First-principles data

PBEsol+DMFT gives Br₃RbTi (space group P6₃/mmc, no. 194) a maximum dynamically screened moment of a d shell in the paramagnetic state of 1.495 Bohr magnetons, a highest instantaneous on-site magnetic moment of the d electrons of 1.886 Bohr magnetons and a quasiparticle mass enhancement factor m*/mb of 4.082. HSE06 gives ZrTi2SeS5 (space group Cm) a computed min. direct gap of 1.436 eV. PBEsol predicts that manganese hexafluorotitanate (space group Fm3̄m, no. 225) (remark: doubtful) has an electron effective mass m* of 2.52 m_e. PBEsol predicts that PScY₂ (space group R3̄m, no. 166) has an elastic stiffness coefficient c13 of 26.69 GPa, an elastic stiffness coefficient c33 of 80.20 GPa, an elastic stiffness coefficient c44 of 22.51 GPa, a polarization-averaged intraband plasma energy of 2.630 eV, an in-plane Drude plasma frequency of 2.620 eV and an ωp ∥ c of 2.648 eV. r²SCAN gives TeY₇ (space group Cmcm, no. 63) a bulk modulus B0 of 46 GPa. r²SCAN+rVV10 with HSE06 band edges gives the P2₁2₁2₁ BaSiO₃(001)/P2₁2₁2 As₂SO₆(001) heterojunction a VBM of BaSiO₃ relative to As₂SO₆ of 0.05 eV and a CBM of BaSiO₃ relative to As₂SO₆ of 0.79 eV. r²SCAN with hybrid band edges predicts that a-Sc₀.₈Ta₀.₂O₁.₇ deposited on GaN (remark: a learned potential made the glass) has a hole barrier height of 0.957 eV. r²SCAN gives InMg₆Pd₅ (space group Immm, no. 71) an EFG tensor eigenvalue Vzz for In of 2.90 ×10²¹ V/m², an asymmetry parameter of the electric field gradient at In of 0.52, an abs(CQ) for In of 54.1 MHz and a highest nuclear quadrupole resonance frequency of indium of 8.82 MHz. r²SCAN gives Cu₆Ga₂Zn₃ (space group C2/m, no. 12) a reflectivity for light of wavelength 450 nm of 63 %, a reflectivity for light of wavelength 550 nm of 65 %, a reflectivity for light of wavelength 633 nm of 70 % and a reflectivity for light of wavelength 650 nm of 71 %. r²SCAN predicts that BZBP (space group Pmn2₁, no. 31) (remark: signs depend on the cell's orientation) has a d15 of 2.8 pC/N, a d24 of -10.1 pC/N, a d31 of 3.9 pC/N, a d32 of -2.4 pC/N and a d33 of -1.7 pC/N. r²SCAN predicts that HfPdAu (space group C2/m) has an enthalpy of formation of -0.80 eV atom⁻¹. r²SCAN gives NaBN2H6 (space group P21/c) a nearest-neighbour bond length d(N–H) of 1.02 Å, a nearest-neighbour bond length d(B–H) of 1.23 Å and a nearest-neighbour bond length d(Na–H) of 2.37 Å.